Computed values

PBEsol predicts that cubic FeSi (Fm-3m, cubic) (remark: not the ground state) has a magnetic moment of 1.29 μB/formula unit. r²SCAN gives tetragonal LaTa2O5N (P4/mmm, tetragonal) a magnetic moment of 0.00 μB/formula unit.